| formula | functional | remark | highest zone-center phonon [cm-1] |
|---|---|---|---|
| half-Heusler GdNiBi | r2SCAN | without LO-TO splitting | 155 |